First-principles data

rhombohedral Na$_{2}$AuZn$_{3}$ (R$\bar{3}$m, rhombohedral) by r2SCAN => first-neighbor distance r(Zn–Zn) 2.66 Å, nearest-neighbour Au–Zn distance 2.71 Å, nearest-neighbour Na–Au distance 3.12 Å
BaSrCa2Bi2O (I4mm) by MACE-MPA-0+D3(BJ) (machine-learned potential) => elastic stiffness c44 23.46 GPa, ν$_{VRH}$ 0.226, longitudinal wave speed c$_{L}$ in a polycrystal 3.740 km/s, speed of sound (shear waves, polycrystal) 2.224 km/s, θ$_{D}$ from elastic constants 237.7 K
hexagonal MgPd$_{3}$Au$_{3}$ (P6$_{3}$/m, hexagonal) by r2SCAN => density of states at the Fermi level 0.31 per eV per atom
cubic NiIn$_{4}$ (Im$\bar{3}$m, cubic) by HSEsol => calculated bandgap energy 0.00 eV